First-principles data

Task: estimate the r²SCAN result for Zr4Rh7Ga6 in Im-3m.
Answer: electrons per atom (filled shells, Ga 4p) 2.3 and band centre from the Fermi level (filled shells, Ga 4p) -2.98 eV

Q: What does r²SCAN give for Na4Pu3SbS8 in R-3m?
A: The electrons per atom (filled shells, S 3p) is 4.7 and the band centre from the valence band top (filled shells, S 3p) is -2.93 eV.

Q: What does r²SCAN give for Mg12InSn3 in P4/mmm?
A: The electrons per atom (filled shells, Sn 5p) is 4.2 and the band centre from the Fermi level (filled shells, Sn 5p) is -2.73 eV.

Task: estimate the r²SCAN result for Ti2Co2Pt in Cmcm.
Answer: electrons per atom (filled shells, Ti 3d) 2.9, band centre from the Fermi level (filled shells, Ti 3d) -2.32 eV, electrons per atom (filled shells, Co 3d) 7.8, band centre from the Fermi level (filled shells, Co 3d) -2.17 eV, electrons per atom (filled shells, Pt 5d) 8.9 and band centre from the Fermi level (filled shells, Pt 5d) -4.14 eV

Q: What does r²SCAN give for Y2MgRu in Pnma?
A: The electrons per atom (filled shells, Y 4d) is 2.1, the band centre from the Fermi level (filled shells, Y 4d) is -1.74 eV, the electrons per atom (filled shells, Ru 4d) is 7.7 and the band centre from the Fermi level (filled shells, Ru 4d) is -1.89 eV.

Task: estimate the r²SCAN result for CaCu2Ga in R-3m.
Answer: electrons per atom (filled shells, Cu 3d) 9.8, band centre from the Fermi level (filled shells, Cu 3d) -3.32 eV, electrons per atom (filled shells, Ga 4s) 1.4, band centre from the Fermi level (filled shells, Ga 4s) -6.85 eV, electrons per atom (filled shells, Ga 4p) 3.3 and band centre from the Fermi level (filled shells, Ga 4p) -2.64 eV

Q: What does r²SCAN+rVV10 give for Rb3ScSb2Se6 in C2/m?
A: The electrons per atom (filled shells, Rb 4p) is 6.0, the band centre from the valence band top (filled shells, Rb 4p) is -11.29 eV, the electrons per atom (filled shells, Sc 3d) is 1.6, the electrons per atom (filled shells, Sb 5s) is 1.9, the band centre from the valence band top (filled shells, Sb 5s) is -8.02 eV and the electrons per atom (filled shells, Sb 5p) is 2.4.

Q: What does r²SCAN give for La3Ti2N6 in I4/mmm?
A: The electrons per atom (filled shells, La 5d) is 1.3, the band centre from the Fermi level (filled shells, La 5d) is -2.33 eV, the electrons per atom (filled shells, La 4f) is 0.2, the band centre from the Fermi level (filled shells, La 4f) is -1.49 eV, the electrons per atom (filled shells, Ti 3d) is 2.2 and the band centre from the Fermi level (filled shells, Ti 3d) is -2.57 eV.